When CN4Ti5 (space group No. 12) is calculated with LDA, the cell volume V (20 atoms) is 183.7 Å³.
When Sc2Zr2FeRuCo2 (space group I4mm) is calculated with HSE06, the cell volume V is 253.2 Å³ and the number of atoms in the cell is 16.